Computed values

When B2NSb (R3m) is calculated with r²SCAN, the volume of the unit cell (hexagonal axes, Z = 6) is 292.4 Å³ and the volume per atom is 12.18 Å³. When CsMg4SbBi2 (P4/mmm) is calculated with GGA-PBEsol, the volume of the unit cell (Z = 1) is 257.0 Å³. We ran r2SCAN+rVV10 on PtGeP (Pbca) and found that its volume of the unit cell is 397.0 Å³ and its number of atoms in the cell is 24. When LuAg2 (I4/mmm) is calculated with LDA, the volume of the unit cell (Z = 2) is 112.4 Å³. We ran GGA-PBEsol on Ti3GaC (Pm-3m) and found that its volume of the unit cell (5 atoms) is 69.79 Å³. We ran GGA-PBEsol on iron(III) sulfide (Fe2S3) (R-3c) and found that its volume of the unit cell (hexagonal axes, 30 atoms) is 394.4 Å³. When potassium tetraselenoantimonate (K3SbSe4) (R3c) is calculated with r2SCAN+rVV10, the volume of the unit cell (hexagonal axes) is 1509 Å³ and the number of formula units Z is 6. We ran GGA-PBEsol on NbFeP (F-43m) and found that its volume of the unit cell (Z = 4) is 166.4 Å³ and its volume per atom is 13.86 Å³. When vanadium monosulfide (VS) (Cm) is calculated with HSE12s (remark: doubtful: a missing or small moment may come from starting with too little spin, or none), the volume of the unit cell (8 atoms) is 107.6 Å³ and the volume per atom is 13.45 Å³. When MgCd2SeTe2 (Cm) is calculated with GGA-PBEsol, the volume of the unit cell (12 atoms) is 380.3 Å³. We ran GGA-PBE on cubic inverse perovskite Ba3NSb and found that its volume of the unit cell (Z = 1) is 168.5 Å³. When δ-TiH2 (Fm-3m) is calculated with PET-OMat (a learned potential that was trained on PBE), at its own relaxed structure and not DFT's, the volume of the unit cell (Z = 4) is 86.88 Å³ and the volume per atom is 7.240 Å³. We ran r²SCAN on Sc2Ni3Si2 (Pbam) and found that its volume of the unit cell (Z = 2) is 195.0 Å³ and its volume per atom is 13.93 Å³. When In2PAs (P-4m2) is calculated with LDA, the volume of the unit cell (8 atoms) is 210.0 Å³. When In4PAs3 (R3m) is calculated with PET-OMAD-S (machine-learned potential), the volume of the unit cell (hexagonal axes) is 660.5 Å³ and the number of atoms in the cell is 24. When TaW2VP4 (C2) is calculated with r²SCAN, the volume of the unit cell (16 atoms) is 232.1 Å³.